Calculated properties

We ran DFT-r2SCAN on intermetallic Y5MgRh6 in Immm (remark: metallic, and in good metals electrons carry most of the heat) and found that its B/G ratio is 2.67, its longitudinal wave velocity is 4.71 km s⁻¹, its transverse sound velocity is 2.35 km s⁻¹, its Debye-averaged speed of sound is 2.64 km s⁻¹, its Debye temperature θD is 294 K and its minimal lattice thermal conductivity (k_min) is 0.73 W/mK.